Simulation summary

## SrCaZnSbAs (Cmc21)
r²SCAN+rVV10 results
electrons per atom (filled shells, Zn 3d): 10
band centre from the valence band top (filled shells, Zn 3d): -7.39 eV
electrons per atom (filled shells, Sb 5s): 1.8
band centre from the valence band top (filled shells, Sb 5s): -9.20 eV
electrons per atom (filled shells, Sb 5p): 4.8
band centre from the valence band top (filled shells, Sb 5p): -2.06 eV

## orthorhombic gadolinium tin sulfide Gd₂SnS₅ (Pbam)
r2SCAN results
electrons per atom (filled shells, S 3p): 4.6
band centre from the valence band top (filled shells, S 3p): -2.60 eV

## monoclinic scandium platinum silicide ScPt₃Si₂ (C2/m)
r2SCAN results
electrons per atom (filled shells, Sc 3d): 1.8
band centre from the Fermi level (filled shells, Sc 3d): -2.59 eV
electrons per atom (filled shells, Pt 5d): 9.0
band centre from the Fermi level (filled shells, Pt 5d): -4.42 eV
electrons per atom (filled shells, Si 3p): 3.0
band centre from the Fermi level (filled shells, Si 3p): -4.72 eV

## monoclinic barium magnesium tungsten fluoride BaMgWF₇ (P2₁/c)
r²SCAN+U results
electrons per atom (filled shells, Ba 5p): 6.0
band centre from the valence band top (filled shells, Ba 5p): -11.71 eV
electrons per atom (filled shells, W 5d): 3.8
band centre from the valence band top (filled shells, W 5d): -2.40 eV
electrons per atom (filled shells, F 2p): 5.7
band centre from the valence band top (filled shells, F 2p): -4.92 eV